1. CoRhIr in Imm2: DFT-r2SCAN real part of the dielectric constant at a wavelength of 633 nm -18, optical dielectric constant (imaginary part, 633 nm) 42
2. MgPuF₆ in C2/m: r2SCAN+U E_VBM − E_VBM(opposite spin) 1.85 eV, energy separation between the spin-up and spin-down conduction band minima 0.98 eV
3. CaAuAs in P6̄m2: optPBE-vdW min. optical phonon freq. at Γ (imag. as negative) -28.52 1/cm
4. Rb₂PbSn₂S₄ in C2/m: r2SCAN+rVV10 shifted to the HSE06 gap refractive index in the long-wavelength limit 2.79, optical permittivity ε_opt 7.79, optical constant n at 589 nm 3.23, Δn (long-wavelength limit) 0.625, Δn(589 nm) 1.432, direct absorption onset at α = 1 μm⁻¹ 1.41 eV
5. RbYbSe₂ in R3̄m, -1% isotropic strain within the (0001) plane: DFT-HSE06 D_calc 5.925 g/cc
6. TaMnB in P-62m: DFT-r2SCAN density of states at the Fermi energy 0.35 per eV per atom
7. tetragonal CHN in I4mm, at 2 GPa: PET-OMAD-S+D3(BJ) (machine-learned potential) mean atomic volume 10.4 Å^3/atom
8. NbTi₂SSe₅ in P3m1, +1% isotropic strain within the (0001) plane: r2SCAN+rVV10 ε_zz (z normal to the (0001) plane) -0.535 %
9. LaPd₇ in Fm3̄m: DFT-r2SCAN mean Bader basin volume V_Bader of La 16.8 Å3, mean Bader basin volume V_Bader of Pd 16.6 Å3
10. YScO3 in Pnma, Sc vacancy: r2SCAN with HSE06 band edges (remark: further charges may be stable) ZPL position for electron capture by a center of charge +1 4.66 eV, Franck–Condon shift for electron capture at charge +1 3.09 eV, mean energy of the phonons coupled to electron capture by a center of charge +1 50 meV, Huang–Rhys factor (lower bound) for electron capture in the +1 charge state 61.7, classical ΔE_b for nonradiative electron capture at charge +1 0.20 eV, PL peak position for radiative electron capture by the +1 charge state 1.56 eV
11. CuSO₄ in Pnma, absolute temperature 300 K: DFT-r2SCAN a-axis phonon thermal conductivity κ_ph 2.9 W/mK, κ_lat (b axis) 2.5 W/mK, κ_L,c 2.1 W/mK
12. Mg2ZnSnF8 in Cmmm: DFT-r2SCAN enthalpy of formation -3.06 eV/atom
13. ScGaSiO₅ in P1̄: DFT-r2SCAN enthalpy of formation -2.96 eV/atom
14. CdHfF₆ in R3̄, at p = 6 GPa: N12-SX calculated energy gap 7.87 eV
15. (201̄)-oriented Ca₂Ag₃Au surface in Cm, terminated by CaAg over Au and, on the other side, terminated by CaAg over Ag: DFT-r2SCAN surface energy γ̄ (mean of top and bottom surfaces) 0.74 J/m², mean direction-averaged surface stress (tensile positive) 0.4 N/m
16. ScCo₂Sn in P4/mmm, P4/mmm ordered phase, 33% dissimilar pairs: HSE12s (remark: doubtful) magnetic moment 0.68 μ_B/atom [measured: ScCo2Sn (Fm-3m): saturation moment per atom 0.255 μB (at 4.2 or 5 K)]